{"compound": "KH4C2PO6", "space_group": "P21", "method": "r²SCAN", "conduction-band Fröhlich electron–phonon coupling constant": 10.5, "dimensionless Fröhlich hole–phonon coupling constant": 12.5, "mean longitudinal optical phonon energy [meV]": 61}